Simulation summary

| Crystal | Symmetry | System | Theory | Cell volume per atom [Å3/atom] |
|---|---|---|---|---|
| LaAgSi | I41md | - | HSE03 | 23.9 |
| trigonal C$_3$GeSi$_3$Sn | P3m1, #156 | -3% uniaxial strain along [0001] | GGA-PBEsol | 13.8 |